{"compound": "barium palladium sulfide BaPd₂S₄", "space_group": "P2₁/m", "system": "under biaxial strain of -1.6% in the (001) plane", "method": "PBE0-1/3", "calculated band gap [eV]": 3.01}
{"compound": "francium rubidium americium chloride Fr₂RbAmCl₆", "space_group": "Fm3̄m", "method": "r2SCAN+rVV10", "net magnetic moment [μB per atom]": 0.60}
{"compound": "zirconium nickel boride ZrNi₂B₂", "space_group": "I4/mmm", "method": "DFT (r2SCAN)", "interband ε2 (3 eV)": 9.7, "interband ε2 (5 eV)": 8.6}
{"compound": "LiCoGeO4", "space_group": "Imma", "method": "r2SCAN+U", "energy above hull [meV/atom]": 0.0, "density [g/cm³]": 5.16}
{"compound": "MnNb(PO4)2", "space_group": "P21/m", "method": "r2SCAN+U", "other spins edge below the valence band top [eV]": 1.42, "other spins edge above the conduction band bottom [eV]": 0.47}
{"compound": "Ta2Ru", "space_group": "Fmmm", "method": "hybrid DFT (HSE06)", "volume [Å³ per atom]": 16.4}
{"compound": "NiPt2", "space_group": "R-3m", "method": "DFT (r2SCAN)", "formation energy [eV per atom]": -0.12}
{"compound": "copper nickel sulfide CuNi₄S₈", "space_group": "F4̄3m", "method": "DFT (r2SCAN)", "volume [Å³ per atom]": 16.3}
{"compound": "CaB₂SiO₆", "space_group": "R3̄", "system": "substitutional Ga on the B site, with 25% gallium", "method": "DD-RSH-CAM", "calculated widest gap near the Fermi level [eV]": 8.277, "calculated gap between filled and empty levels [eV]": 8.277}
{"compound": "thallium strontium zinc sulfide Tl₂SrZn₂S₄", "space_group": "C2/m", "method": "DFT (r2SCAN)", "calculated smallest direct gap [eV]": 2.280}
{"compound": "Eu-Zn-Sn compound EuZnSn", "space_group": "Pnma", "method": "DFT (r2SCAN)", "magnetisation [T]": 1.10, "spin polarisation at Fermi level [%]": 68}
{"compound": "Y₂SiS", "space_group": "P4/mmm", "system": "at the lattice parameters of Y₂SiSe", "method": "DFT (r2SCAN)", "lowest optical phonon at the zone centre (negative if imaginary) [cm⁻¹]": 105.9}
{"compound": "CdF2", "space_group": "P42/mnm", "system": "(110) surface, 7.2 Å film", "method": "DFT (PBEsol)", "calculated band gap [eV]": 2.72, "experimental value": "bulk CdF2 (Fm-3m): band gap 8.0 eV (approximate value)"}
{"compound": "MgGaF5", "space_group": "C2221", "system": "S on F's site, site 4a at 0.66 0 0", "method": "r2SCAN with HSE06 band edges", "remark": "further charges may be stable", "transition level above valence band (0/-1) [eV]": 5.30, "transition level below conduction band (0/-1) [eV]": 3.04}
{"compound": "beryl (Be₃Al₂Si₆O₁₈)", "method": "DFT (r2SCAN)", "rms displacement at 298 K (O, c) [Å]": 0.084, "rms displacement at 298 K (O, perpendicular to c) [Å]": 0.077}
{"compound": "Nb-Ag compound NbAg₂", "space_group": "P6/mmm", "method": "WC", "calculated band gap [eV]": 0.00}